Simulation summary

Task: estimate the r2SCAN meta-GGA result for Cs2KAgF6 (space group Fm-3m).
Answer: mass-specific isochoric heat capacity at 298 K 0.434 J/g·K